Simulation summary

huntite-type YSc3(BO3)4, (01-12) surface plane, terminated by a half-occupied layer of O over YBO (out of YScB2O2), a half-occupied layer of O and O, from the bulk band edges | HSE06 hybrid DFT | valence band maximum below the vacuum level: 7.88 eV
NaLiMn2As2 (P4/nmm), (001) surface plane | r2SCAN meta-GGA | valence band maximum below the vacuum level: 2.33 eV
Ba2MnO4 (I4/mmm), (001) surface plane | r2SCAN meta-GGA | valence band maximum below the vacuum level: 2.97 eV
Ca2InOsO6 (P21/c), (001) surface, ending in 2 O over InOs, from the bulk band edges | r2SCAN meta-GGA | valence band maximum below the vacuum level: 5.04 eV
pyrochlore Y2Mn2O7, (211) surface plane, terminated by a half-occupied layer of YMn over 2 O, from the bulk band edges | HSE06 hybrid DFT | valence band maximum below the vacuum level: 6.80 eV
BaSnS3 (Pnma), (011) surface plane, terminated by S over Sn, from the bulk band edges | r2SCAN+rVV10 | valence band maximum below the vacuum level: 5.79 eV
Co2Sn3Te3 (R-3), (11-20) surface, ending in half a plane of Te over 2 Sn, from the bulk band edges | r2SCAN meta-GGA | valence band maximum below the vacuum level: 4.87 eV
Sr2MnZrO6 (Fm-3m), (311) surface plane, terminated by SrO2 (out of SrO3) over Zr, from the bulk band edges | r2SCAN+U | valence band maximum below the vacuum level: 5.72 eV